Ba8Rh3RuO16 in No. 139 was studied in r²SCAN, where its calculated band gap equals 0.00 eV.

Within HSE, In2SiClF5 in I4mm is found to have a calculated band gap of 3.85 eV.